First-principles data

r2SCAN gives tetragonal Y₅PtGa₂ in I4/mcm an absorption cross section per unit volume of a small sphere in water from 400 to 700 nm of 27 μm²/μm³ and an absorption cross section per unit volume of a small sphere in water from 700 to 1350 nm of 5.2 μm²/μm³.
r2SCAN predicts that orthorhombic Ca₃Mg₂Cu in Cmcm has a spin polarisation at the Fermi level of 3 %.
PBEsol gives tetragonal MgGa₂SiN₄ in I-42m (temperature: 300) a phonon thermal conductivity κph in the best heat-conducting direction at 300 K (Boltzmann transport, PBEsol functional) of 82.86 W m⁻¹ K⁻¹, a κl,avg (300 K, isotopically pure, BTE, PBEsol) of 84.87 W m⁻¹ K⁻¹, a PBEsol-BTE ratio of four-phonon to total scattering for heat-transporting modes at T = 300 K of 2.3 %, a phonon mean free path at 50% cumulative lattice thermal conductivity at 300 K (BTE, PBEsol) of 289.6 nm, a lattice thermal conductivity along the a axis at 300 K from the Boltzmann transport equation with the PBEsol functional of 82.86 W m⁻¹ K⁻¹ and a b-axis lattice thermal conductivity κ_lat at 300 K (PBEsol, phonon BTE) of 82.86 W m⁻¹ K⁻¹.
r2SCAN gives tetragonal Y₂ScZnN in P4/mmm a CIE L* of 74, an a* of -3, a b* coordinate in CIELAB colour space of 0.00 and a CIELAB chroma C* of 3.
r2SCAN + SOC predicts that monoclinic As₂P in Cm has a spin-orbit-induced spin splitting in the valence band of 4 meV, a VB spin-splitting coefficient α of 0.10 eV Å and a SOC-induced conduction-band spin splitting of 19 meV.
HSE06 predicts that SmMoO4Cl in C2/m has a formation energy of -2.57 eV atom⁻¹.
PBEsol predicts that C15 TaV2 in Fd-3m has a D(E) averaged from about 0.4 eV below to about 0.4 eV above EF of 1.320 states/eV per atom.
r2SCAN+rVV10 gives monoclinic La₄N₂Se₃ in C2/c (temperature: 300 K) a lattice thermal conductivity along the a axis within a single 100 nm grain of 1.8 W m⁻¹ K⁻¹, a lattice thermal conductivity κL of an individual 100 nm crystallite along the b axis of 1.9 W m⁻¹ K⁻¹ and a grain-interior phonon thermal conductivity parallel to c at 100 nm grain size of 1.9 W m⁻¹ K⁻¹.